First-principles data

According to PBEsol, with HSE06's band energies, In₂GaAlTe₄ [P3m1, no. 156] (carriers: holes) has an acoustic phonons' share of the holes' resistance, to the nearest 5% of 10 % and a holes' density-of-states mass on HSE06's bands of 0.47 mₑ.